DFT results

* Al2Cu2TeSe3 (C2), hydrogen interstitial (H_i), under the most favorable growth conditions for the defect: r²SCAN with HSE06 band edges ΔH_f (E_F = E_VBM + E_g/2) 1.64 eV
* ZrSrSb (I4/mmm): PBEsol softest optical mode frequency at q = 0 (negative if unstable) 77.27 1/cm